VNCl₄ [P-1, No. 2] / r2SCAN+U+rVV10 / electron DOS mass m_de 16 m_e / effective conduction band density of states (300 K) 1.6e+21 cm⁻³ / ΔE to next CB 0.01 eV / m_h* 2.5 m_e / effective hole mass for density of states calculations 2.8 m_e / 300 K effective density of valence-band states N_V 1.2e+20 cm⁻³
C₁₄H₂₀CaO₂ [Fdd2, No. 43] / r2SCAN+rVV10 / electron DOS mass m_de 3.4 m_e / effective conduction band density of states (300 K) 1.6e+20 cm⁻³ / ΔE to next CB 0.05 eV / effective hole mass for density of states calculations 22 m_e / 300 K effective density of valence-band states N_V 2.6e+21 cm⁻³ / VB1–VB2 splitting 0.00 eV
YBiO2I2 [P4mm] / r2SCAN+rVV10 / electron DOS mass m_de 0.29 m_e / effective conduction band density of states (300 K) 4e+18 cm⁻³ / ΔE to next CB 1.73 eV / m_h* 0.72 m_e / effective hole mass for density of states calculations 3.4 m_e / 300 K effective density of valence-band states N_V 1.5e+20 cm⁻³
LiNbBr₆ [R-3, No. 148] / r2SCAN+rVV10 / electron DOS mass m_de 3.2 m_e / effective conduction band density of states (300 K) 1.4e+20 cm⁻³ / ΔE to next CB 0.15 eV / m_h* 1.1 m_e / effective hole mass for density of states calculations 2.1 m_e / 300 K effective density of valence-band states N_V 7.5e+19 cm⁻³
columbite-type MgV₂O₆ [Pbcn, No. 60] / r2SCAN / electron DOS mass m_de 7.1 m_e / effective conduction band density of states (300 K) 4.8e+20 cm⁻³ / ΔE to next CB 0.00 eV / m_h* 3.2 m_e / effective hole mass for density of states calculations 4.1 m_e / 300 K effective density of valence-band states N_V 2.1e+20 cm⁻³
Eu₂GeS₄ [P2₁, No. 4] / r2SCAN / electron DOS mass m_de 0.54 m_e / effective conduction band density of states (300 K) 1e+19 cm⁻³ / E(next same-spin CB) − E(lowest CB) 0.12 eV / energy offset to the CBM of the other spin channel 0.26 eV / effective hole mass for density of states calculations 33 m_e / 300 K effective density of valence-band states N_V 4.8e+21 cm⁻³
Mg2ZnO3 [P-3m1] / r2SCAN / electron DOS mass m_de 0.34 m_e / effective conduction band density of states (300 K) 5e+18 cm⁻³ / ΔE to next CB 3.25 eV / m_h* 2.7 m_e / effective hole mass for density of states calculations 4.5 m_e / 300 K effective density of valence-band states N_V 2.4e+20 cm⁻³
Cs₄CeSm₃S₈ [R-3m, No. 166] / r2SCAN+rVV10 / electron DOS mass m_de 0.88 m_e / effective conduction band density of states (300 K) 2.1e+19 cm⁻³ / E(next same-spin CB) − E(lowest CB) 0.00 eV / energy offset to the CBM of the other spin channel 0.02 eV / effective hole mass for density of states calculations 15 m_e / 300 K effective density of valence-band states N_V 1.4e+21 cm⁻³
Na₄CaSi₂Te₆ [C2, No. 5] / r2SCAN+rVV10 / electron DOS mass m_de 0.84 m_e / effective conduction band density of states (300 K) 1.9e+19 cm⁻³ / ΔE to next CB 0.10 eV / m_h* 1.9 m_e / effective hole mass for density of states calculations 3.6 m_e / 300 K effective density of valence-band states N_V 1.7e+20 cm⁻³
Cs₃Li₂ScBr₈ [P-3m1, No. 164] / r2SCAN+rVV10 / electron DOS mass m_de 16 m_e / effective conduction band density of states (300 K) 1.6e+21 cm⁻³ / ΔE to next CB 0.00 eV / m_h* 13 m_e / effective hole mass for density of states calculations 11 m_e / 300 K effective density of valence-band states N_V 8.7e+20 cm⁻³
CsMn₂PdBr₈ [P-1, No. 2] / r2SCAN+U+rVV10 / electron DOS mass m_de 3.9 m_e / effective conduction band density of states (300 K) 1.9e+20 cm⁻³ / E(next same-spin CB) − E(lowest CB) 0.22 eV / m_h* 9.7 m_e / effective hole mass for density of states calculations 9.4 m_e / 300 K effective density of valence-band states N_V 7.2e+20 cm⁻³
ordered Ba₀.₂₅Sr₀.₇₅F₂ [Pm-3m, No. 221] / r2SCAN / electron DOS mass m_de 0.54 m_e / effective conduction band density of states (300 K) 1e+19 cm⁻³ / ΔE to next CB 0.59 eV / m_h* 3.1 m_e / effective hole mass for density of states calculations 6.4 m_e / 300 K effective density of valence-band states N_V 4.1e+20 cm⁻³
NaOsTeO₆ [P312, No. 149] / r2SCAN / electron DOS mass m_de 4.8 m_e / effective conduction band density of states (300 K) 2.7e+20 cm⁻³ / E(next same-spin CB) − E(lowest CB) 0.42 eV / m_h* 3.7 m_e / effective hole mass for density of states calculations 8.2 m_e / 300 K effective density of valence-band states N_V 5.9e+20 cm⁻³
Np(PO₄)Cl [C2/m, No. 12] / r2SCAN / electron DOS mass m_de 14 m_e / effective conduction band density of states (300 K) 1.3e+21 cm⁻³ / E(next same-spin CB) − E(lowest CB) 0.00 eV / m_h* 9.0 m_e / effective hole mass for density of states calculations 12 m_e / 300 K effective density of valence-band states N_V 9.9e+20 cm⁻³
GdAuO₃ [Pbcm, No. 57] / r2SCAN / electron DOS mass m_de 8.0 m_e / effective conduction band density of states (300 K) 5.7e+20 cm⁻³ / E(next same-spin CB) − E(lowest CB) 0.00 eV / m_h* 1.8 m_e / effective hole mass for density of states calculations 3.9 m_e / 300 K effective density of valence-band states N_V 1.9e+20 cm⁻³
Cs2WBr2Cl4 [I4/mmm] / r2SCAN+U+rVV10 / electron DOS mass m_de 3.8 m_e / effective conduction band density of states (300 K) 1.9e+20 cm⁻³ / E(next same-spin CB) − E(lowest CB) 0.96 eV / m_h* 6.3 m_e / effective hole mass for density of states calculations 7.4 m_e / 300 K effective density of valence-band states N_V 5.1e+20 cm⁻³
Tl₄UO₅ [I4/m, No. 87] / r2SCAN / electron DOS mass m_de 22 m_e / effective conduction band density of states (300 K) 2.6e+21 cm⁻³ / ΔE to next CB 0.41 eV / m_h* 1.0 m_e / effective hole mass for density of states calculations 1.8 m_e / 300 K effective density of valence-band states N_V 6.2e+19 cm⁻³
NH₃BH₃ [Cmc2₁, No. 36] / r2SCAN+rVV10 / electron DOS mass m_de 1.2 m_e / effective conduction band density of states (300 K) 3.3e+19 cm⁻³ / ΔE to next CB 1.46 eV / m_h* 2.3 m_e / effective hole mass for density of states calculations 2.5 m_e / 300 K effective density of valence-band states N_V 1e+20 cm⁻³
RaNi₄O₈ [R-3m, No. 166] / r2SCAN+U / electron DOS mass m_de 8.4 m_e / effective conduction band density of states (300 K) 6.1e+20 cm⁻³ / E(next same-spin CB) − E(lowest CB) 0.00 eV / m_h* 4.2 m_e / effective hole mass for density of states calculations 6.2 m_e / 300 K effective density of valence-band states N_V 3.9e+20 cm⁻³
Ag2ZnAuCl6 [P1] / r2SCAN+rVV10 / electron DOS mass m_de 15 m_e / effective conduction band density of states (300 K) 1.4e+21 cm⁻³ / E(next same-spin CB) − E(lowest CB) 1.34 eV / m_h* 13 m_e / effective hole mass for density of states calculations 12 m_e / 300 K effective density of valence-band states N_V 1.1e+21 cm⁻³
Zr₂FeNiSb₂ [I-42d, No. 122] / r2SCAN / electron DOS mass m_de 1.5 m_e / effective conduction band density of states (300 K) 4.6e+19 cm⁻³ / ΔE to next CB 0.00 eV / m_h* 1.9 m_e / effective hole mass for density of states calculations 6.7 m_e / 300 K effective density of valence-band states N_V 4.4e+20 cm⁻³
C₁₂H₂₁CuN₂Si [P-1, No. 2] / r2SCAN+rVV10 / electron DOS mass m_de 4.7 m_e / effective conduction band density of states (300 K) 2.6e+20 cm⁻³ / ΔE to next CB 0.08 eV / m_h* 35 m_e / effective hole mass for density of states calculations 15 m_e / 300 K effective density of valence-band states N_V 1.4e+21 cm⁻³
CsCeReN₄ [P2₁/m, No. 11] / r2SCAN / electron DOS mass m_de 24 m_e / effective conduction band density of states (300 K) 2.9e+21 cm⁻³ / ΔE to next CB 0.00 eV / m_h* 4.6 m_e / effective hole mass for density of states calculations 6.0 m_e / 300 K effective density of valence-band states N_V 3.7e+20 cm⁻³
Li₂MnPoO₆ [Pnn2, No. 34] / r2SCAN / electron DOS mass m_de 3.6 m_e / effective conduction band density of states (300 K) 1.7e+20 cm⁻³ / E(next same-spin CB) − E(lowest CB) 0.00 eV / m_h* 8.3 m_e / effective hole mass for density of states calculations 12 m_e / 300 K effective density of valence-band states N_V 1.1e+21 cm⁻³